Computed values

Q: What does r2SCAN meta-GGA give for HgGa4As4S [R3m] (remark: signs depend on the cell's orientation)?
A: The piezoelectric matrix element e15 (stress-charge form) is 0.10 C m⁻², the piezoelectric matrix element e22 (stress-charge form) is 0.11 C m⁻², the piezoelectric matrix element e31 (stress-charge form) is 0.13 C m⁻² and the piezoelectric matrix element e33 (stress-charge form) is 0.06 C m⁻².

Task: estimate the r2SCAN+rVV10 and r2SCAN result for Sb6O5F8 [P1] (remark: signs depend on the cell's orientation).
Answer: piezoelectric matrix element e31 (stress-charge form) -0.45 C m⁻², piezoelectric matrix element e32 (stress-charge form) -0.21 C m⁻², piezoelectric matrix element e33 (stress-charge form) -1.01 C m⁻², piezoelectric matrix element e34 (stress-charge form) -0.26 C m⁻², piezoelectric matrix element e35 (stress-charge form) -0.17 C m⁻² and piezoelectric matrix element e36 (stress-charge form) 0.09 C m⁻²